Experimental results

Br (solid) | lab-measured | heat of fusion 0.05479 eV/atom
I | lab-measured | heat of fusion 0.08042 eV/atom